- lutetium arsenate [P21/c, no. 14]: HSE unit cell volume 257.9 Å³, number of formula units Z 4
- cesium cadmium zirconium sulfide (Cs2Cd3Zr2S8) [P-1, no. 2]: r2SCAN+rVV10 unit cell volume (Z = 1) 428.8 Å³
- ScSeBr [Pmmn, no. 59]: rev-vdW-DF2 unit-cell volume 159.7 Å³, number of formula units Z 2
- Sr-Au-Al compound SrAu2Al2 [I4/mmm, no. 139]: r²SCAN unit-cell volume (Z = 2) 215.0 Å³